First-principles data

KBa3AgHgSb2 [Pmm2] was studied in DFT (r2SCAN), where its compression modulus equals 26 GPa.
W2MnRh9 [P4/mmm] was studied in r²SCAN + SOC, where its μ_orb of W (spins ∥ c) equals -0.008 Bohr magnetons and its W orbital magnetic moment (spin quantization axis along a) equals -0.003 Bohr magnetons.
Within DFT (r2SCAN), α-Zn2V2O7 [C2/c] is found to have a percentage change in lattice constant a for a volume change of 1% of 0.78, a Δb/b (%) per 1% ΔV/V of 0.07 and a % change in c per 1% change in cell volume of 0.14.
Sr3CdPtO6 [R-3c] (600 K) was studied in DFT (r2SCAN), where its a-axis lattice thermal conductivity of a single 100 nm grain equals 1.7 W m⁻¹ K⁻¹, its κL along b in a single 100 nm grain equals 1.7 W m⁻¹ K⁻¹ and its c-axis lattice thermal conductivity of a single 100 nm grain equals 2.6 W m⁻¹ K⁻¹.
Within r²SCAN+rVV10, Ra3PbSe4 [Cmmm] is found to have a hole effective mass along a of 1.1 m_0, a hole effective mass along the c axis of 1.3 m_0 and an effective mass of holes in the b direction of 1.6 m_0.
Cd2SeS [P-4m2] was studied in HSE06 + SOC, where its relaxation-time-normalized electrical conductivity of the undoped crystal at 900 K equals 0.00015 ×10¹⁸ per Ω m s.
CoPaON [P4/mmm] was studied in DFT (r2SCAN), where its Re εr at 633 nm wavelength equals 9.1 and its absorptive part ε2 of the complex permittivity for 633 nm light equals 5.8.
MgZn3S4 [Pm] (at 300 K) was studied in DFT (r2SCAN), where its third-order force as a percentage of the second-order force for classical thermal displacements equals 21, its four-phonon share of heat-carrying phonon scattering in per cent equals 10 and its percentage contribution of tunneling to thermal conductivity equals 1.
Within r²SCAN+U, SrMoO3 [Ibam] is found to have a number of 4d electrons per molybdenum atom in filled states of 3.8 and a number of 2p electrons per oxygen atom in filled states of 5.1.
C11H15FN2O5 [C2] was studied in r²SCAN+rVV10, where its mean atomic volume equals 9 Å³/atom.
Within r²SCAN+rVV10, NaAu3TiSe4 [P-43m] is found to have a ΔE(VB1–VB2) of 0.00 eV.
BaEuIrZn6 [P3m1] was studied in BEEF-vdW (remark: doubtful: it includes the strain energy of another functional's geometry), where its formation energy from the elements equals -0.2 eV/atom.
Within hybrid DFT (HSE06), ScMoO3 [P-1] is found to have a max. atomic moment of 1.45 Bohr magnetons and a Js of 0.00 T.
V6WRh [Cmmm] was studied in DFT (r2SCAN), where its principal component of the electric field gradient at the tungsten site equals 19.8 ×10²¹ V/m², its W-site field-gradient asymmetry parameter equals 0.08, its principal component of the electric field gradient at the rhodium site equals -1.47 ×10²¹ V/m² and its Rh-site field-gradient asymmetry parameter equals 0.06.
Zr2PtPdAl2 [P-6m2] (cell parameters taken from Zr2PtPdGa2) was studied in DFT-PBEsol, where its ⟨dNN⟩ equals 2.680 Å and its mean bond length between the Al site and its 3 nearest neighbours equals 2.576 Å.
Within DFT (r2SCAN), LiAg4Cl7 [Cm] is found to have a density of electronic states at εF of 0.57 per eV per atom.
Tl2GeI2Cl2 [I4/mmm] was studied in r²SCAN+rVV10, where its me* (DOS) equals 0.82 m_0, its effective density of states in the conduction band at 300 K equals 1.9e+19 cm^-3, its splitting between the lowest and second-lowest conduction bands equals 0.00 eV, its effective mass (holes) equals 0.20 m_0, its mdh* equals 0.46 m_0 and its effective density of states in the valence band at 300 K equals 7.9e+18 cm^-3.
Within hybrid DFT (HSE06), Tl3LaO6 [Ia-3] is found to have a computed bandgap of 1.3 eV.
KCaBe2(BO3)2F [P-31c] (600 K) was studied in DFT (r2SCAN), where its lattice contribution to the thermal conductivity parallel to a equals 3.2 W m⁻¹ K⁻¹, its b-direction phonon thermal conductivity kph equals 3.2 W m⁻¹ K⁻¹ and its lattice thermal conductivity along the c axis equals 1.9 W m⁻¹ K⁻¹.
CaYSn2 [Amm2] was studied in DFT (r2SCAN), where its C44 equals 25.8 GPa, its C55 equals 19.0 GPa and its C66 equals 55.6 GPa.
Within DFT (r2SCAN), Mg2Cu4Ga3 [Cmce] is found to have a ρλ along the worst axis of 14.6 ×10⁻¹⁶ Ω m².
Within DFT (r2SCAN), NaCu2AcF8 [I422] is found to have a magnetic moment per atom of 0.0 Bohr magnetons per atom.
La2Ni3Zn5 [P-4m2] was studied in DFT (r2SCAN), where its closest Ni–Ni contact distance equals 2.45 Å, its closest Ni–Zn contact distance equals 2.45 Å, its closest Zn–Zn contact distance equals 2.57 Å and its closest La–Ni contact distance equals 3.01 Å.
RbOsTeO6 [P312] was studied in DFT (r2SCAN), where its computed bandgap equals 0.8 eV.